First-principles data

scotlandite (lead sulphite)
functional: MACE-MPA-0 (machine-learned potential)
unit-cell volume: 157.5 Å³
number of formula units Z: 2

PbGe₂Si₅ (space group Pmm2, orthorhombic)
functional: GFN1-xTB (tight binding)
volume of the unit cell: 197.9 Å³
number of atoms in the cell: 8
volume per atom: 24.74 Å³

In₃TeIS (space group P3m1, trigonal)
functional: GGA-PBEsol
unit cell volume: 174.1 Å³
number of formula units Z: 1
volume per atom: 29.01 Å³

ScMnGe (space group I4/mmm, tetragonal)
functional: optPBE-vdW
volume of the unit cell (Z = 4): 200.1 Å³